PmMg2Zn4 in I4/mmm | DFT (r2SCAN) | cell volume (14 atoms) 260.4 Å³
Pb3EuCl8 in R-3m | r2SCAN+rVV10 | cell volume (hexagonal axes, Z = 3) 1079 Å³